crystal & symmetry & system & method & remark & result \\
\hline
tetragonal Sc2GaAlN4 & I-4 & under uniaxial strain of +3% in the [110] direction & DFT-r2SCAN & - & static k value 11.4 \\
orthorhombic SrMgSn & Pnma & - & DFT-r2SCAN & - & percentage change in lattice constant a for a volume change of 1% 0.32; relative change in lattice constant b (%) for a volume expansion of 1% 0.22; axial strain εc (%) at a volume strain of 1% 0.45 \\
In2SeBr2Cl2 & Fmmm & - & DFT (LDA) & - & conduction-band effective mass 0.52 m0 \\
trigonal Ti3CrGa2C2 & P3m1 & - & DFT-r2SCAN & - & relative change in magnetic moment per unit volumetric strain, (dM/M)/(dV/V) 2.56; hydrostatic bulk modulus 145 GPa \\
tetragonal Rh8Ni & I4/mmm & (1 1 0)-oriented surface, 11.3 Å thick & DFT-r2SCAN & - & surface energy σ 2.57 J/m² \\
tetragonal TiAu8 & I4/mmm & neutral point defect V(Au) (next to 10 Au and 2 Ti), gold-rich, 27 atoms/cell & DFT-PBEsol & - & E_f 0.88 eV \\
monoclinic Ba8Pd2PtIn & P2/m & - & DFT-r2SCAN & - & V/N 48.2 Å³/atom \\
tetragonal BaMg6Tl2 & P4/mmm & - & DFT-r2SCAN & - & ΔEf -0.18 eV per atom \\
hexagonal ErPdIn & P-62m & - & DFT-r2SCAN & - & imaginary part of the dielectric constant at a wavelength of 633 nm 15 \\
orthorhombic Ge & Cmcm & - & evGW0@r2SCAN & - & calculated smallest direct gap 0.801 eV \\
monoclinic FeTiF6 & C2 & - & r2SCAN+U shifted to the HSE06 gap & - & calculated absorption onset energy minus bandgap 0.01 eV; E_onset (direct absorption, α = 10/μm) 2.35 eV; absorption coefficient at 589 nm from direct transitions 0.00 per μm; limiting efficiency of a 0.5-micrometre-thick solar cell based on the direct absorption spectrum 6.5 % \\
triclinic RbAuAl2Te4 & P-1 & - & DFT-r2SCAN & - & net spin moment 0.00 μ_B/atom \\
tetragonal CuMg5Ni2O8 & P4/mmm & - & r2SCAN+U & - & C11 312 GPa; C12 112 GPa; C13 130 GPa; C33 260 GPa; C44 125 GPa; C66 129 GPa \\
cubic MgTiCu2 & Fm-3m & - & DFT-r2SCAN & - & average Bader volume per Mg atom 5.3 Å3; average Bader volume per Ti atom 11.5 Å3; average Bader volume per Cu atom 20.3 Å3 \\
rhombohedral CsYSeTe & R3m & - & DFT-r2SCAN & - & hole effective mass (harmonic mean over directions) 0.435 m0 \\
NaCeSeS & R3m & - & r2SCAN+rVV10 & - & average QTAIM charge of Na 0.86 e; average QTAIM charge of Ce 1.84 e; average QTAIM charge of Se -1.32 e; average QTAIM charge of S -1.37 e \\
monoclinic RhGe7Te16 & C2 & - & r2SCAN+rVV10 & - & density ρ 5.70 g/cc; decomposition energy (negative if stable) 98 meV atom⁻¹; cohesion energy 3.10 eV per atom; DOS at the Fermi level 0.10 per eV per atom \\
orthorhombic S2I2O11 & Pna2_1 & - & DFT-HSE06 & - & calculated bandgap 4.36 eV \\
hexagonal Ta3C2Si & P6_3/mmc & - & vdW-DF2 & - & ΔEf -0.42 eV per atom \\
Mn2GeS4 & Pnma & (121) surface, ending in S over 2 S & DFT-r2SCAN & - & magnetic moment within the atomic spheres of the uppermost Mn atoms 4.15 μ_B \\
orthorhombic Rb2AgNbS4 & Fddd & point defect N(S) & r2SCAN+rVV10 with HSE06 band edges & further charges may be stable & emission linewidth at 300 K for electron capture by the 0 charge state 0.37 eV \\
Cs3LiFeO4 & Cc & - & r2SCAN+U shifted to the HSE06 gap & - & calculated absorption onset energy minus bandgap 0.01 eV; E_onset (direct absorption, α = 10/μm) 2.76 eV; absorption coefficient at 589 nm from direct transitions 0.00 per μm; limiting efficiency of a 0.5-micrometre-thick solar cell based on the direct absorption spectrum 8.6 % \\
FeRh4Al3 & P4/mmm & - & DFT-r2SCAN & - & zz component of the Fe electric-field-gradient tensor in its principal axis system 2.90 ×10²¹ V/m²; EFG asymmetry parameter η at the Fe site 0.00; zz component of the Rh electric-field-gradient tensor in its principal axis system -1.70 ×10²¹ V/m²; EFG asymmetry parameter η at the Rh site 0.39 \\
orthorhombic Sr2NiAuAl4 & Amm2 & - & DFT-PBEsol & - & V/N 21.5 Å³/atom \\
SnSe2 on Mo0.25W0.75S2 & - & - & r2SCAN+rVV10 & - & Eb 15.11 meV/Å²; separation between the two sheets 3.449 Å; dipole-induced potential step at the interface -0.009 eV \\
amorphous Hf51La49 oxide & - & - & r2SCAN+rVV10 & a learned potential made the glass & density ρ 7.755 g/cc; Young modulus 105.022 GPa; average cation coordination number 6.577; mean bond length ⟨d⟩ 2.310 Å; per-atom formation energy -3.766 eV per atom \\
monoclinic Sn2P2Se6 & P2_1/c & - & r2SCAN+SOC & The undoped crystal's own electrons and holes change the coefficient by 10 μV/K or more up to 10¹⁸ per cm³ at 900 K, and the second set's often at heavier doping and lower temperature too. Those values hang on the gap, and on giving electrons and holes the same relaxation time. r2SCAN usually makes a gap too narrow. HSE06 gives these bands a gap of 1.67 eV & undoped Seebeck coefficient along the best-conducting direction at 900 K -575 μV/K; Seebeck coeff. (intrinsic, 2nd most conductive direction, 900 K) 35 μV/K; undoped Seebeck coefficient along the third-best conducting direction at 900 K -410 μV/K \\
K2LiGaAs2 & Cmce & - & DFT-r2SCAN & - & C44 14.9 GPa; C55 29.2 GPa; C66 14.3 GPa \\
monoclinic Rb2InGe4As7 & Cm & - & DFT-HSE06 & - & phonon mean free path at which the normalized cumulative κL reaches 0.5 (BTE with HSE06, T = 300 K) 11.0 nm; four-phonon scattering fraction for heat-carrying phonons at 300 K (BTE, HSE06) 16.7 % \\
35ZnO-30SiO2-20WO3-15SnO2 glass (mol%) & - & - & r2SCAN+rVV10 & a learned potential made the glass; this method failed its lab check; its conductivities tend to be low & Allen–Feldman thermal conductivity κAF at T = 100 K 0.330 W m⁻¹ K⁻¹; Allen–Feldman thermal conductivity κAF at T = 150 K 0.417 W m⁻¹ K⁻¹; Allen–Feldman thermal conductivity κAF at T = 200 K 0.472 W m⁻¹ K⁻¹; Allen–Feldman thermal conductivity κAF at T = 250 K 0.511 W m⁻¹ K⁻¹; Allen–Feldman thermal conductivity κAF at T = 400 K 0.578 W m⁻¹ K⁻¹; Allen–Feldman thermal conductivity κAF at T = 500 K 0.602 W m⁻¹ K⁻¹ \\
Hg2Ge2AsP3 & C2 & electrons & r2SCAN+SOC & The undoped crystal's own electrons and holes change the coefficient by 10 μV/K or more up to 10¹⁸ per cm³ at 600 K and up to 10¹⁸ at 900 K, and the second set's often at heavier doping and lower temperature too. Those values hang on the gap, and on giving electrons and holes the same relaxation time. r2SCAN usually makes a gap too narrow. HSE06 gives these bands a gap of 0.49 eV & thermopower at 600 K for a doping level of 1e+18 cm⁻³ -109 μV/K; thermopower at 600 K for a doping level of 1e+19 cm⁻³ -69 μV/K \\
C7H7MnN7O & Cc & - & r2SCAN+rVV10 & - & average Bader volume per Mn atom 10.0 Å3; average Bader volume per C atom 9.9 Å3; average Bader volume per O atom 16.8 Å3; average Bader volume per N atom 14.3 Å3; average Bader volume per H atom 5.8 Å3 \\